r²SCAN+rVV10 run on Sn(100) on a Ru2Si(100) substrate, coincidence cell 2 finished: work of separation = 3.62 J/m², shortest distance across = 2.55 Å, contact potential = -0.214 eV
strained cells' stresses (r²SCAN) run on HgBe2Te3 (Fdd2, no. 43), temperature: 900, bands: hse06, carriers: holes, doping: 19 finished: longitudinal modulus, as AMSET was given it = 90 GPa
the Bethe-Salpeter equation (on r²SCAN's bands) run on K4MgCl6 (Im-3m, no. 229) finished: binding energy of the lowest singlet exciton by the Bethe-Salpeter equation = 1.159 eV, height of the lowest singlet exciton above the lowest triplet = 112.2 meV, best-polarised oscillator strength of the first bright exciton = 6.1 per nm³, total oscillator strength of the first bright exciton = 6.11 per nm³, separation of the lowest singlet from the first that isn't dark = 0.000 meV, height of the first bright exciton above the lowest singlet = 0.000 meV
r²SCAN+rVV10 run on Rb3Tm2BiTe6 (C2/m, no. 12) finished: volume = 36.7 Å³ per atom
r2SCAN run on hexagonal lanthana finished: formation energy = -3.68 eV per atom [experimental value: formation enthalpy -1793.7 kJ/mol (A-type, 298 K)]
r2SCAN run on Y4RuCd (F-43m, no. 216) finished: net magnetic moment = 0.00 μB per atom
r2SCAN run on La4GeAsTe2 (R-3m, no. 166) finished: net magnetic moment = 0.00 μB per atom
HSE06 run on Rh3SBr7 (P3m1, no. 156) finished: calculated layer band gap = 2.46 eV
HSEsol run on LiBaInP2 (I-4m2, no. 119) finished: calculated least direct gap = 1.10 eV, calculated band gap with spin-orbit coupling = 1.06 eV, density = 4.74 g/cm³, energy above competing phases = -34 meV/atom
r²SCAN+rVV10 shifted to the HSE06 gap run on Rb3TiBr7 (Cm, no. 8) finished: refractive index at long wavelengths = 1.91, electronic permittivity = 3.66, refractive index at 589 nm = 2.10, birefringence at long wavelengths = 0.052, birefringence at 589 nm = 0.122, onset of direct absorption at 1 per μm = 2.62 eV
r²SCAN+rVV10 run on Cmcm CaSO4(100) on I4/mmm Bi2O2Te(101) finished: work of separation = 0.267 J/m², shortest distance across = 2.91 Å, interface dipole = 0.0980 eV
r²SCAN+rVV10 on a learned potential's paths run on InSbS3 (Pnma), In migration by the vacancy mechanism, charge: 3, path: the easiest finished: migration barrier = 1.20 eV
r²SCAN with HSE06 band edges run on ordered Mg0.5Hg0.5O (R-3m, no. 166), interstitial O finished: zero phonon line (electron capture at charge +1) = 2.42 eV, relaxation energy (electron capture at charge +1) = 0.59 eV, emission peak if radiative (electron capture at charge +1) = 1.83 eV, emission width at 300 K (electron capture at charge +1) = 0.53 eV
HSE06 run on CaSn2O5 (Cmcm, no. 63) finished: calculated band gap = 3.23 eV
rev-vdW-DF2 run on InAsS3 (Cmc21, no. 36) finished: density = 4.33 g/cm³, energy above competing phases = 10 meV/atom
r2SCAN run on Ba2LaBiO6 (C2/m) finished: mean Bader charge (Ba) = 1.59 e, mean Bader charge (La) = 2.11 e, mean Bader charge (Bi) = 2.57 e, mean Bader charge (O) = -1.31 e
r²SCAN+rVV10 run on AuAlSe2 (Ibam, no. 72), at 300 K finished: lattice thermal conductivity (a) = 3.9 W/(m K), lattice thermal conductivity (b) = 1.2 W/(m K), lattice thermal conductivity (c) = 6.4 W/(m K)
r²SCAN+rVV10 run on Ca3Se2S (P-3m1, no. 164) finished: field gradient Vzz (Se) = 1.02 ×10²¹ V/m², field gradient's asymmetry (Se) = 0.00, field gradient Vzz (S) = -0.87 ×10²¹ V/m², field gradient's asymmetry (S) = 0.00, quadrupole coupling size (S) = 1.46 MHz, highest NQR line (S) = 0.731 MHz
r2SCAN run on CaMg2Pd (Cmcm) finished: colour CIELAB (L*) = 88, colour CIELAB (a*) = -1, colour CIELAB (b*) = 13, colour CIELAB (C*) = 13
r2SCAN run on LaCr2Si2 (I4/mmm, no. 139) finished: largest atomic moment = 3.15 μB, magnetisation = 0.00 T, size of the spin polarisation at Fermi level = 0.00 %, lead of parallel spins over the best other order = -265 meV per magnetic atom
r²SCAN + spin-orbit coupling run on Cl3F (Cmc21, no. 36) finished: valence spin splitting = 0.00 meV, conduction spin splitting = 1 meV
r²SCAN+rVV10 run on Li3Ti3VPt4In4 (R3m, no. 160) finished: density = 9.83 g/cm³, energy above competing phases = 48 meV/atom, cohesive energy = 4.64 eV/atom
r2SCAN run on W4Rh5Zn (P4/mmm, no. 123), Ag on the Rh site (site 2 of 3), 20% Ag finished: lattice constant a = 2.762 Å, lattice constant c = 19.29 Å, mean distance from the doped site to its 12 nearest neighbours = 2.877 Å, change in volume per atom = 2.407 %
r2SCAN run on LiCa6Ni3O12 (C2, no. 5) finished: density = 4.18 g/cm³, energy above competing phases = 5 meV/atom, cohesive energy = 5.16 eV/atom
r²SCAN and r²SCAN+rVV10 run on dithallium tritelluride (C2/c, no. 15) finished: electronic permittivity = 17.7, ionic permittivity = 47.8, refractive index = 4.21, birefringence = 0.677, reflectance below the gap = 0.380, electronic polarisability = 33.8 Å³ per formula unit
r2SCAN run on La2Pt4ZnGa3 (P-4m2) finished: colour CIELAB (L*) = 76, colour CIELAB (a*) = 5, colour CIELAB (b*) = 10, colour CIELAB (C*) = 11
r²SCAN with HSE06 band edges run on CoSi2/Si(100) Schottky junction, with Ge segregation (remark: this method failed its lab check) finished: electron barrier = 0.61 eV, hole barrier = 0.51 eV
r²SCAN+U run on Li4MnNb2WO12 (P1) finished: mean Bader basin volume (Li) = 3.0 Å³, mean Bader basin volume (Mn) = 6.7 Å³, mean Bader basin volume (Nb) = 9.0 Å³, mean Bader basin volume (W) = 8.5 Å³, mean Bader basin volume (O) = 13.0 Å³
r2SCAN run on Ba3Zn2Sn2 (C2/m, no. 12) finished: elastic constant (C44) = 20.5 GPa, elastic constant (C55) = 16.3 GPa, elastic constant (C66) = 11.6 GPa, elastic constant (C15) = 8.2 GPa, elastic constant (C25) = -2.6 GPa, elastic constant (C35) = 4.4 GPa
r2SCAN run on GdBiO3 (Cm) finished: log moment slope with log volume = 0.01, hydrostatic bulk modulus = 59.7 GPa
PBEsol run on La6Cd3In (Pmm2, no. 25) finished: lowest optical phonon at the zone centre (negative if imaginary) = 13.97 cm⁻¹
vdW-DF-cx run on Zn2SiSe4 (I-42d, no. 122) finished: volume = 22.9 Å³ per atom